r2SCAN predicts that HfNbMnFe3 (space group R3m) has a net magnetic moment of 7.57 μB per formula unit.
r2SCAN gives Pa4N6Te (space group I4/mmm) a net magnetic moment of 0.00 μB per formula unit.
LDA+U gives CuGaO2 (space group P3m1) a net magnetic moment of 0.14 μB per formula unit.
r2SCAN gives Cr5B4 (space group Cmcm) a net magnetic moment of 0.00 μB per formula unit.